Simulation summary

Q: What does HSE06 give for CeNi$_{2}$Sn [No. 51]?
A: The calculated band gap is 0.00 eV.

Q: What does HSE06 give for HgReO$_{4}$Cl [No. 12]?
A: The calculated band gap is 4.27 eV.

Q: What does HSE06+D3(BJ) give for C$_{4}$H$_{6}$N$_{2}$Te$_{2}$Ge [No. 59] (P = 3 GPa)?
A: The calculated band gap is 2.85 eV.

Q: What does HSE06 give for CsCaInBr$_{6}$ [No. 149]?
A: The calculated band gap is 4.12 eV.